Simulation summary

At the HSE06 + SOC level, electrons in Ba2Ca2P2O [I4/mmm] shows a thermopower S with 1e+18 carriers/cm³ at 900 K of -511 μV K⁻¹, a thermopower S with 1e+19 carriers/cm³ at 900 K of -318 μV K⁻¹ and a thermopower S with 1e+20 carriers/cm³ at 900 K of -144 μV K⁻¹. At the PBE0 level, the La(Hf)-La(Hf) complex in ordered Hf0.5Zr0.5O2 [#7] (ordered alloy structure) (remark: the host may rearrange around La_Hf–La_Hf(+2); the host may rearrange around La_Hf–La_Hf(0); La_Hf–La_Hf can rearrange into a lower defect) shows a transition level (+2/0) above E_v of 0.92 eV. At the r2SCAN level, triclinic GeV2O6 [#2] shows a V local moment of 0.80 μB. At the r2SCAN level, Pt3Si [C2/m] (at 600 K) (remark: metallic, and in good metals electrons carry most of the heat; by r2SCAN, their part is 26 W/(m K) at 300 K; the lattice part leaves out scattering by electrons, so may be too high) shows a κ_lat of 1.4 W/m·K, a κ_lat without phonon-isotope scattering of 1.4 W/m·K, a κ_L at 100 nm grain size of 1.2 W/m·K, a lattice component of thermal diffusivity of 0.50 mm²/s, an isochoric heat capacity per unit volume of 2.73 MJ/(m³ K) and a heat-capacity-weighted anharmonic linewidth (% of frequency) of 5.6. According to r2SCAN, monoclinic ordered Ta2.5Nb2.5Ir [#12] has a spectral width of the hyperbolic regime of 0.00 eV and a mean interband ε″ (800–2500 nm) of 66. At the r2SCAN and r2SCAN+rVV10 level, triclinic ZnGa2Te3S [#1] shows an ε(0) of 11.2. At the DD-RSH-CAM level, the Al(Mg) defect in rhombohedral ordered Mg0.5Zn0.5O [#166] shows a donor level (+1/0) above E_v of 6.03 eV and a donor level (+1/0) below E_c of 0.02 eV. At the r2SCAN+D3(BJ) level, tetragonal ordered BaSe0.75Te0.25 [#139] (+1% [110] uniaxial strain) shows a strain energy per atom of 0.534 meV/atom and a tension-positive uniaxial stress of 0.451 GPa. According to r2SCAN+rVV10, orthorhombic LaScTe3 [#62] (300 K) has a wavenumber below which modes carry 50% of the heat in a polycrystal with 100 nm grains of 48 cm-1 and a wavenumber below which modes carry 90% of the heat in a polycrystal with 100 nm grains of 132 cm-1. At the r2SCAN+rVV10 level, the orthorhombic ordered Ba2Ge0.5Si0.5S4(100) surface [#26] (terminated by S over Ba2SiS2, from the bulk band edges) shows a surface EA of 3.00 eV. At the r2SCAN level, orthorhombic Zr2RhAu [#38] shows a ρλ along the worst axis of 18.8 ×10⁻¹⁶ Ω m². At the r2SCAN with HSE06 band edges level, the v(Se) defect in monoclinic BiRuSe [#14] shows an E_ZPL (hole capture, initial charge -2) of 0.66 eV, a relaxation energy for hole capture in charge state -2 of 0.11 eV, an average vibrational quantum for hole capture by a center of charge -2 of 19 meV, a Huang–Rhys factor S (lower bound, hole capture, q = -2) of 5.6, a classical hole capture barrier (q = -2) of 0.72 eV and a PL band maximum ħω_max for radiative capture of a VBM hole in charge state -2 of 0.55 eV. According to r2SCAN+U, monoclinic Ni2Mn3O8 [#12] has a gravimetric heat capacity at constant volume (298 K) of 0.560 J g⁻¹ K⁻¹. At the r2SCAN level, zircon-type LuVO4 [I41/amd] (+1.6% biaxial strain in the (001) plane) shows a frequency of the lowest Γ-point optical mode (negative values denote imaginary frequencies) of 104.5 cm-1. According to r2SCAN+rVV10, the hexagonal LiCa2AsSe(11-21) surface [#194] has a surface energy of 0.96 J m-2. According to r2SCAN, orthorhombic Sc2MnPd5 [#55] has a magnitude of the Mn quadrupole coupling constant of 23.2 MHz and a highest Mn NQR frequency of 6.69 MHz. At the PBEsol level, tetragonal strontium thioaluminate [#97] shows a frequency of the lowest Γ-point optical mode (negative values denote imaginary frequencies) of 60.91 cm-1, a mean electronic dielectric constant ε_∞ of 4.851, a direction-averaged lattice contribution to the thermal conductivity at 300 K of 3.758 W/m·K, a phonon thermal conductivity κ_ph in the plane normal to c at 300 K of 1.899 W/m·K, a c-axis κ_lat at 300 K of 7.475 W/m·K and an average κ_L at 300 K (isotopically pure) of 3.785 W/m·K. At the MACE-MPA-0 (machine-learned potential) level, Hf2VPd2 [I4/mmm] shows a highest zone-center phonon frequency of the computed cell of 150.7 cm-1. At the BEEF-vdW level, trigonal Zr2SnPtSe8 [#156] (+2% equibiaxial strain in (0001)) shows a strain energy per atom of 7.863 meV/atom and a mean biaxial stress (tension positive) of 2.215 GPa. According to r2SCAN+U, monoclinic Pb3Cu8ZnO8 [#5] has a crystallographic density D_x of 7.51 g cm⁻³ and an E_compound − E_competing phases of 44 meV/atom. At the r2SCAN+rVV10 level, monoclinic MgRhF6 [#12] shows a number of 4d electrons per rhodium atom in filled states of 6.6, a centre of gravity of the occupied Rh 4d states with respect to the top of the valence band of -3.26 eV, a number of 2p electrons per fluorine atom in filled states of 5.6 and a centre of gravity of the occupied F 2p states with respect to the top of the valence band of -3.74 eV. According to r2SCAN, orthorhombic magnesium orthotitanate [#55] has a magnitude of the Ti quadrupole coupling constant of 11.6 MHz and a highest Ti NQR frequency of 2.48 MHz. According to r2SCAN, orthorhombic SrAu3Ga2 [#62] (ISPIN = 1) has a heat of formation of -0.56 eV per atom. According to r2SCAN+rVV10, monoclinic V2MoTe5Se [#8] has a B/G of 1.62, a longitudinal sound velocity of 3.01 km s⁻¹, a S-wave velocity V_S of 1.75 km s⁻¹, an average acoustic velocity of 1.95 km s⁻¹, a Debye temperature of 198 K and a minimum lattice thermal conductivity κ_min of 0.42 W/m·K. According to r2SCAN, NbPt3 [P21/m] has a heat of formation of -0.73 eV per atom. At the r2SCAN+rVV10 level, rhombohedral ordered Mg0.5Cd0.5Te0.5Se0.5 [#160] shows an elastic tensor component C11 of 69.9 GPa, an elastic tensor component C12 of 35.1 GPa, an elastic tensor component C13 of 29.9 GPa, an elastic tensor component C33 of 71.7 GPa, an elastic tensor component C44 of 12.4 GPa and an elastic tensor component C14 of -6.1 GPa. According to r2SCAN+rVV10, trigonal CsTbGeBr6 [#149] (remark: 4f levels left out) has a calculated electronic band gap of 3.84 eV. At the r2SCAN level, tetragonal Sr2CuAu3As4 [#115] shows a reflectance (λ = 450 nm) of 43 %, a reflectance (λ = 550 nm) of 40 %, a reflectance (λ = 633 nm) of 40 % and a reflectance (λ = 650 nm) of 40 %. According to r2SCAN, InAl5PAs5 [P3m1] has a calculated electronic band gap of 1.41 eV. At the PBEsol level, MgScAgNi [F-43m] shows a heat of formation of -0.26 eV per atom. According to r2SCAN, rhombohedral CdGaSbTe [#160] (remark: doubtful: the gap is so narrow that the bands may be inverted) has an effective mass of electrons of 0.02 m0. According to r2SCAN, Mn2Pt4Cu3 [C2/m] (remark: metallic, and in good metals electrons carry most of the heat) has a B/G of 2.66, a longitudinal sound velocity of 4.44 km s⁻¹, a S-wave velocity V_S of 2.22 km s⁻¹, an average acoustic velocity of 2.49 km s⁻¹, a Debye temperature of 309 K and a minimum lattice thermal conductivity κ_min of 0.86 W/m·K.